Simulation summary

Q: What does GGA-PBEsol give for hexagonal SrPdAs in P63/mmc, No. 194?
A: The volume of the conventional unit cell (Z = 2) is 138.5 Å³.

Task: estimate the r²SCAN result for Li6NI3 in I4/m.
Answer: volume of the conventional unit cell 431.2 Å³ and number of formula units Z 2

Task: estimate the r²SCAN result for tetragonal ordered Ta0.5Nb0.5Ni7 in P4/mmm, No. 123.
Answer: volume of the conventional unit cell 180.8 Å³ and number of atoms in the cell 16

Task: estimate the MACE-MPA-0 (machine-learned potential) result for rhombohedral NaCuClBr in R3m, No. 160.
Answer: volume of the conventional unit cell (hexagonal axes) 286.0 Å³ and number of formula units Z 3

Task: estimate the MACE-MPA-0 (machine-learned potential) result for tetragonal LaMnFeGe2 in I-4m2, No. 119.
Answer: volume of the conventional unit cell 181.6 Å³ and number of atoms in the cell 10

Q: What does r2SCAN+rVV10 give for rhombohedral In2Te3 in R3m, No. 160?
A: The volume of the conventional unit cell (hexagonal axes) is 516.9 Å³ and the number of atoms in the cell is 15.

Task: estimate the PET-OMAD-S (machine-learned potential) result for rock-salt TlCl in Fm-3m, No. 225.
Answer: volume of the conventional unit cell (8 atoms) 253.7 Å³ and volume per atom 31.71 Å³

Task: estimate the GGA-PBEsol result for rhombohedral CdAlSbSe in R3m, No. 160.
Answer: volume of the conventional unit cell (hexagonal axes, Z = 3) 342.0 Å³

Q: What does r2SCAN+rVV10 give for rhombohedral Ag3TaSe3S in R3m, No. 160?
A: The volume of the conventional unit cell (hexagonal axes, 24 atoms) is 684.7 Å³.

Q: What does r2SCAN+rVV10 give for KZnAlAs2 in P3m1?
A: The volume of the conventional unit cell is 117.2 Å³ and the number of atoms in the cell is 5.

Task: estimate the PBEsol+D3(BJ) result for AuInTe2 in R3m.
Answer: volume of the conventional unit cell (hexagonal axes, Z = 3) 378.4 Å³

Task: estimate the GGA-PBEsol result for rhombohedral Mg3ZnGe2O8 in R-3m, No. 166.
Answer: volume of the conventional unit cell (hexagonal axes) 429.6 Å³ and number of formula units Z 3

Task: estimate the r2SCAN+SOC result for orthorhombic LaGa2Al4 in Cmmm, No. 65.
Answer: volume of the conventional unit cell (Z = 2) 269.3 Å³

Task: estimate the r²SCAN result for cubic Ca2AgAs in Fm-3m, No. 225.
Answer: volume of the conventional unit cell 384.0 Å³, number of atoms in the cell 16 and volume per atom 24.00 Å³

Task: estimate the PET-MAD-S 1.6 (machine-learned potential) result for AuCuAl2 in P3m1.
Answer: volume of the conventional unit cell 60.90 Å³ and number of atoms in the cell 4

Q: What does r²SCAN give for triclinic Hg2SnGeAsP3 in P1, No. 1?
A: The volume of the conventional unit cell is 196.9 Å³ and the number of formula units Z is 1.

Q: What does GGA-PBE give for tetragonal W3CrO12 in P4/mmm, No. 123?
A: The volume of the conventional unit cell (Z = 1) is 218.1 Å³.

Q: What does r2SCAN+SOC give for Hf5Mo4 in P-3m1?
A: The volume of the conventional unit cell is 169.1 Å³ and the number of formula units Z is 1.

Task: estimate the r²SCAN result for cubic NaLaAuAs in F-43m, No. 216.
Answer: volume of the conventional unit cell 385.4 Å³ and number of atoms in the cell 16

Q: What does r²SCAN give for monoclinic ZrTi2Nb in P21/m, No. 11?
A: The volume of the conventional unit cell is 1535 Å³ and the number of atoms in the cell is 80.

Q: What does optB86b-vdW give for rock-salt NiO?
A: The volume of the conventional unit cell (Z = 4) is 71.84 Å³.

Task: estimate the r2SCAN+rVV10 result for rhombohedral KSn3SbTe5 in R3m, No. 160.
Answer: volume of the conventional unit cell (hexagonal axes) 1001 Å³ and number of formula units Z 3

Q: What does r2SCANh give for K4Na3Tl2Lu9O18 in C2/m?
A: The volume of the conventional unit cell (72 atoms) is 1056 Å³.

Task: estimate the r2SCAN+rVV10 result for rhombohedral SbI3.
Answer: volume of the conventional unit cell (hexagonal axes, 24 atoms) 987.8 Å³ and volume per atom 41.16 Å³

Q: What does GGA-PBEsol give for trigonal Li5In4 in P-3m1, No. 164?
A: The volume of the conventional unit cell (Z = 1) is 169.0 Å³.

Q: What does rigid-ion Morse (force field) give for tetragonal Ba2SnTiO6 in P4mm, No. 99 (remark: doubtful)?
A: The volume of the conventional unit cell (10 atoms) is 134.1 Å³.

Q: What does r²SCAN give for tetragonal PrNi4Sn2 in I4/mcm, No. 140?
A: The volume of the conventional unit cell (Z = 4) is 463.1 Å³.

Q: What does r²SCAN give for CsAlSe2 in C2/c?
A: The volume of the conventional unit cell is 2059 Å³, the number of formula units Z is 16 and the volume per atom is 32.17 Å³.

Q: What does DFT-LDA give for tetragonal Mn6GaSnC2 in P4/mmm, No. 123?
A: The volume of the conventional unit cell (Z = 1) is 107.8 Å³.

Q: What does r²SCAN give for orthorhombic ordered CaMgAu2Al0.5Ga0.5 in C222, No. 21?
A: The volume of the conventional unit cell (20 atoms) is 422.8 Å³.

Q: What does GGA-PBEsol give for TiV3 in Cmmm?
A: The volume of the conventional unit cell is 110.3 Å³ and the number of atoms in the cell is 8.

Q: What does r²SCAN give for cubic SrGaH5 in F-43m, No. 216?
A: The volume of the conventional unit cell is 303.7 Å³, the number of atoms in the cell is 28 and the volume per atom is 10.85 Å³.